formula, space group, case, functional, remark, result
triclinic C20H44Li2N4, P-1, hole trapped by its own lattice distortion, r2SCAN+rVV10, -, EST 0.21 eV; energy level above the valence band maximum 0.59 eV; structural distortion energy ΔE_dist 0.38 eV
Mg3ZnO4, P4/mmm, self-trapped electron, DFT-r2SCAN, no self-trapped carrier was found, EST 0.00 eV
tetragonal strontium gallium tantalate (Sr2GaTaO6), I4/m, hole trapped by its own lattice distortion, DFT-r2SCAN, -, EST 0.38 eV; energy level above the valence band maximum 1.46 eV; structural distortion energy ΔE_dist 1.08 eV; hopping energy barrier E_hop 0.21 eV
monoclinic WBa2O3F4, Cc, electron self-trapping, DFT-r2SCAN, -, EST 0.74 eV; level position below the CBM 1.74 eV; structural distortion energy ΔE_dist 1.00 eV; hopping energy barrier E_hop 0.06 eV
rhombohedral Nb4SnBa6O18, R-3m, hole trapped by its own lattice distortion, DFT-r2SCAN, -, EST 0.61 eV; energy level above the valence band maximum 1.99 eV; structural distortion energy ΔE_dist 1.38 eV; hopping energy barrier E_hop 0.21 eV
monoclinic C17H17O5P, P21, hole trapped by its own lattice distortion, r2SCAN+rVV10, no self-trapped carrier was found, EST 0.00 eV
trigonal V2MgAg2BaO8, P-3, electron self-trapping, DFT-r2SCAN, -, EST 0.70 eV; level position below the CBM 1.50 eV; structural distortion energy ΔE_dist 0.80 eV; hopping energy barrier E_hop 0.25 eV
tetragonal CdKSb, P4/nmm, hole trapped by its own lattice distortion, r2SCAN+rVV10, no self-trapped carrier was found, EST 0.00 eV